crystal & space group & functional & result & experiment \\
\hline
Rb₂CeInBr₆ & P2₁/c & r²SCAN+U & electrons per atom (filled shells, Rb 4p) 6.0; band centre from the valence band top (filled shells, Rb 4p) -10.43 eV; electrons per atom (filled shells, Ce 5d) 1.6; electrons per atom (filled shells, Ce 4f) 1.2; band centre from the valence band top (filled shells, Ce 4f) -0.13 eV; electrons per atom (filled shells, In 5s) 1.9 & - \\
MgTi₂O₄ & P1 & r²SCAN+U & energy above hull 13 meV/atom; density 3.90 g/cm³ & MgTi2O4 (spinel, Fd-3m): density = 4.05 g/cm³ (pycnometry) \\